DFT results

HSE06 + spin-orbit coupling gives electrons in YCrO4F (C2/m) a Seebeck coefficient α for a doping density of 1e+18/cm³ at room temperature of -576 μV/K, a Seebeck coefficient α for a doping density of 1e+19/cm³ at room temperature of -379 μV/K, a Seebeck coefficient α for a doping density of 1e+20/cm³ at room temperature of -190 μV/K and a Seebeck coefficient α for a doping density of 1e+21/cm³ at room temperature of -56 μV/K.
HSE06 + spin-orbit coupling gives n-type carriers in CuPSe4 (C2/c, #15) a Seebeck coefficient α for a doping density of 1e+18/cm³ at room temperature of -606 μV/K, a Seebeck coefficient α for a doping density of 1e+19/cm³ at room temperature of -410 μV/K, a Seebeck coefficient α for a doping density of 1e+20/cm³ at room temperature of -228 μV/K and a Seebeck coefficient α for a doping density of 1e+21/cm³ at room temperature of -72 μV/K.